Simulation summary

1. tetragonal WPt4 (space group I4/m): DFT-PBEsol conventional cell volume (Z = 2) 150.0 Å³
2. orthorhombic BaMg2Pt (space group Cmcm): MACE-MPA-0 (machine-learned potential) unit cell volume 435.9 Å³, number of atoms in the cell 16
3. PtSSe (space group C2/m): PBE+D3(BJ) unit cell volume (Z = 4) 225.7 Å³
4. monoclinic Mo2W2Se7S (space group Cm): PET-MAD-S 1.6+D3(BJ) (machine-learned potential) unit cell volume 490.0 Å³, number of formula units Z 2
5. trigonal NbCo2NiSi5 (space group P3m1): GFN1-xTB (tight binding) cell volume 131.3 Å³, number of formula units Z 1
6. VW4C3 (space group I4/mcm): PET-OMAD-S (machine-learned potential) unit cell volume (Z = 4) 357.2 Å³
7. tetragonal LiAuRe2O8 (space group I-4): DFT-PBEsol volume of the unit cell 314.3 Å³, number of atoms in the cell 24
8. tetragonal NdOs2Al2B (space group P4/mmm): PET-OMat-S (machine-learned potential) unit cell volume (Z = 1) 99.88 Å³